First-principles data

crystal; symmetry; functional; volume [Å³ per atom]
Cu4MgHgSn2Se4Te4; Amm2; DFT-r2SCAN; 27.2